With r2SCAN, we obtain for LiNaGeF6 (P312, #149) a hull distance of 0.0 meV per atom, an atomization energy per atom of 4.26 eV per atom and a calculated density of 3.38 g/cm3. Calculations on Ti2GaLiO6 (C2/m, #12) with PBEsol yield an enthalpy of formation of -2.63 eV per atom. With MS2, we obtain for SbAlO3 (R3m, #160) a calculated smallest direct gap of 3.247 eV. Calculations on In2ZnAg (R-3m, #166) with r2SCAN yield an enthalpy of formation of 0.05 eV per atom.